- IrGe (Pnma, no. 62): r²SCAN volume of the conventional unit cell (Z = 4) 125.4 Å³
- Ba2CrO2(CO3) (P-421m): r²SCAN+U+rVV10 volume of the conventional unit cell (Z = 2) 256.9 Å³
- MoSi2-type Zr2Cu: r²SCAN volume of the conventional unit cell 115.9 Å³, number of atoms in the cell 6
- Cd3Hg2Zn3S8 (P3m1, no. 156): HSE06 volume of the conventional unit cell 375.7 Å³, number of formula units Z 1, volume per atom 23.48 Å³
- Zr5B4 (R-3m): MACE-MPA-0 (machine-learned potential) volume of the conventional unit cell (hexagonal axes) 434.0 Å³, number of formula units Z 3, volume per atom 16.08 Å³
- cubic perovskite CaSnO3 (Pm-3m, no. 221): r²SCAN volume of the conventional unit cell 64.80 Å³, number of atoms in the cell 5
- Cr5MnO12 (C2, no. 5): PBE+U volume of the conventional unit cell (Z = 2) 486.0 Å³
- Ta2Mo2CN (P-3m1, no. 164): vdW-DF3-opt1 volume of the conventional unit cell 77.74 Å³, number of formula units Z 1
- Cd2SeTe (P-4m2, no. 115): LDA volume of the conventional unit cell 118.8 Å³, number of formula units Z 1
- ScPb (Pnma): HSE06 volume of the conventional unit cell 201.1 Å³, number of atoms in the cell 8
- Cd2Hg3ZnS6 (Cm, no. 8): GAM volume of the conventional unit cell (Z = 2) 634.0 Å³, volume per atom 26.42 Å³
- CdSiP2 chalcopyrite: MS2 volume of the conventional unit cell 336.6 Å³, number of atoms in the cell 16
- Si8Ge3C3Sn2 (Pm, no. 6): PBEsol volume of the conventional unit cell (16 atoms) 285.1 Å³
- 3C-SiC: non-SCC DFTB (tight binding) volume of the conventional unit cell (Z = 4) 84.27 Å³
- Ca2Pd2Ge (Fdd2): r²SCAN volume of the conventional unit cell (40 atoms) 856.8 Å³, volume per atom 21.42 Å³
- CaAuAl4Ge2 (R-3m, no. 166): HSE06 volume of the conventional unit cell (hexagonal axes, 24 atoms) 488.6 Å³, volume per atom 20.36 Å³